First-principles data

B3LYP run on FeOCl (Pmmn, #59) (remark: it relaxed far from the starting structure) finished: theoretical band-gap energy = 3.16 eV [measured: band gap 1.9 eV]
HSE06 run on NaCeSeS (R3m) finished: theoretical band-gap energy = 2.93 eV
HSE06 run on PtRuCaSi2 (I-4m2, #119) finished: theoretical band-gap energy = 0.00 eV
HSE06 run on Zr3N2 (Immm, #71) finished: theoretical band-gap energy = 0.00 eV
LDA run on TaHfVC3 (P-3m1, #164) finished: theoretical band-gap energy = 0.00 eV
HSE06 run on AgNaKCl3 (P21/m, #11) finished: theoretical band-gap energy = 3.91 eV
r2SCAN run on PuNi2Si2 (I4/mmm) finished: theoretical band-gap energy = 0.00 eV
HSE06 run on YCl3·6H2O (P2/c, #13) finished: theoretical band-gap energy = 7.05 eV
r2SCAN run on Fe3Mo2Si (P63/mmc, #194) finished: theoretical band-gap energy = 0.00 eV
HSE06+D3(BJ) run on Li2CS3 (P21/m, #11) finished: theoretical band-gap energy = 2.23 eV
MN15 run on SnZn2GeP4 (I-4, #82) finished: theoretical band-gap energy = 3.20 eV
HSEsol run on Zr3Te2 (I4/mmm, #139) finished: theoretical band-gap energy = 0.00 eV
HSE06 run on Sr3WN4 (P-421c) finished: theoretical band-gap energy = 3.22 eV
DD-r²SCANH run on NbTaK2O6 (R3m, #160) finished: theoretical band-gap energy = 3.82 eV [measured: KTa0.5Nb0.5O3 (alloy): band gap 3.6 eV]
HSE06 run on RhLi4F7 (F-43m, #216) finished: theoretical band-gap energy = 4.30 eV
HSE06 run on SrP2O6 (P21/c, #14) finished: theoretical band-gap energy = 7.48 eV [measured: SrP2O6 (amorphous): optical gap 6.8 eV (metaphosphate glass, thin sample, edge at 180 nm, VUV transmission edge)]